- Fm-3m ThN(100) on Pnma Sb2S3(100): r²SCAN+rVV10 shortest distance across 2.71 Å, interface dipole -1.84 eV
- LaICl2 (No. 11): r²SCAN+rVV10 energy above hull 0.0 meV/atom, cohesive energy 4.59 eV/atom, density 4.73 g/cm³, formation energy with spin-orbit coupling -2.507 eV/atom
- Bi3Rh (No. 204): r²SCAN+rVV10 plasma frequency 1.13 eV, rms Fermi velocity 4.75 ×10⁵ m/s, resistivity times mean free path 204 ×10⁻¹⁶ Ω m²
- cubic Laves phase Ru2Th: r2SCAN shear modulus 11.8 GPa, Young's modulus 34.7 GPa, Poisson ratio 0.47, density 12.9 g/cm³, hydrostatic bulk modulus 178 GPa, universal anisotropy index 1.1
- CuSmSrSe3 (No. 63): r²SCAN+rVV10 shifted to the HSE06 gap (remark: 4f levels left out) calculated onset above band gap 0.64 eV, onset of direct absorption at 10 per μm 3.41 eV, direct absorption at 589 nm 0.12 per μm, efficiency of an ideal solar cell 0.5 μm thick by direct absorption 11.5 %
- tetragonal AuCsBr3 perovskite (No. 139): HSEsol volume 34.0 Å³ per atom
- Cm3SbO7 (Cmcm): r2SCAN field gradient Vzz (Sb) 13.5 ×10²¹ V/m², field gradient's asymmetry (Sb) 0.30, quadrupole coupling size (Sb) 178 MHz, highest NQR line (Sb) 52.4 MHz
- β-silicon nitride, germanium at the silicon position next to oxygen at the nitrogen position (Ge_Si–O_N): r2SCAN metastable transition level above valence band (+1/0) 2.53 eV, metastable transition level above valence band (0/-1) 2.04 eV
- amorphous SiAlON (24.2 at.% Si, 14.2 at.% Al, 44.9 at.% O and 16.6 at.% N): a learned potential density 2.672 g/cm³, number density 79.802 atoms/nm³, mean coordination of the cations 4.091
- Ru2SrBa3O9 (No. 164): r2SCAN Neel temperature 182 K, mean field temperature 357 K, Curie Weiss temperature -520 K, magnon bandwidth 60 meV, fastest magnon speed 28 km/s, slowest magnon speed 21 km/s
- InBi2AgS5 (No. 36), negative charge carriers (e⁻): r²SCAN + SOC (remark: The undoped crystal's own electrons and holes change the coefficient by 10 μV/K or more up to 10¹⁸ per cm³ at 900 K, and the second set's often at heavier doping and lower temperature too. Those values hang on the gap, and on giving electrons and holes the same relaxation time. r2SCAN usually makes a gap too narrow. HSE06 gives these bands a gap of 1.51 eV) highest power factor over relaxation time (with a coefficient of at least 100 microvolt per K, 300 K) 4.6 ×10¹⁰ W/(m K² s)
- Y5Ge3C (P63/mcm), (0001) surface, ending in half a plane of Y2C over Y3Ge3: r2SCAN outer atoms move out from slab middle (Y) -0.04 Å, outer atoms move out from slab middle (C) -1.81 Å